Calculations on MnAu5Al (P4/mmm) with AM05 yield a total spin moment per formula unit of 0.00 μB. Calculations on Y3NbO7 (I213) with r2SCAN yield a total spin moment per formula unit of 0.00 μB. Calculations on Ti2Fe2In (#127) with TM (remark: another spin order may be lower) yield a total spin moment per formula unit of 2.67 μB. With HSE06, we obtain for UZr2O6 (#12) (remark: another spin order may be lower) a total spin moment per formula unit of 2.00 μB. With r2SCAN, we obtain for Zr3MoVRuSi3 (#6) (remark: another spin order may be lower) a total spin moment per formula unit of 2.75 μB. With vdW-DF-cx, we obtain for NiWO4 (nickel tungstate) (#13) (remark: in its own antiferromagnetic order) a total spin moment per formula unit of 0.00 μB. Calculations on SbSeBr (F-43m) with r²SCAN+rVV10 yield a total spin moment per formula unit of 0.00 μB. Calculations on AuAl2TiS5 (#12) with r²SCAN+rVV10 (remark: the magnetic order is undecided) yield a total spin moment per formula unit of 1.00 μB. With PBE, we obtain for PrRe4Si2 (#65) (remark: 4f moments left out) a total spin moment per formula unit of 0.00 μB. Calculations on GaVWO7 (#6) with PBE yield a total spin moment per formula unit of 0.00 μB. Calculations on Co5Si (#38) with r2SCAN (remark: another spin order may be lower) yield a total spin moment per formula unit of 8.29 μB. With HSE06, we obtain for MgMn3OTe3 (#5) a total spin moment per formula unit of 0.00 μB.